Computed values

DFT-r2SCAN gives SrLa₅Au₆ (Cmmm) a volume-normalized absorption cross section of a small nanosphere in water (400–700 nm) of 36 μm²/μm³ and a volume-normalized absorption cross section of a small nanosphere in water (700–1350 nm) of 7.3 μm²/μm³.